First-principles data

According to HSE06 hybrid DFT, CaSO₃ (space group P2₁/c, #14) has a calculated band gap of 6.5 eV.

At the HSE06 hybrid DFT level, La₂EuSi₂ (space group P4/mbm, #127) shows a calculated band gap of 0.0 eV.